Simulation summary

Formula; Space group; Functional; Result
rhombohedral Pt3AgCa2; R-3m; HSE; "unit-cell volume (hexagonal axes) 349.5 Å³; number of formula units Z 3"
tetragonal MgGe2S2Se; I4/mmm; PET-OMAD-S (machine-learned potential); "unit-cell volume 233.7 Å³; number of formula units Z 2"